DFT results

Calculations on CsSbBr$_4$ [P2$_1$/c] with r²SCAN+rVV10 yield a Sb quadrupolar coupling magnitude of 134 MHz and a highest Sb NQR frequency of 37.8 MHz.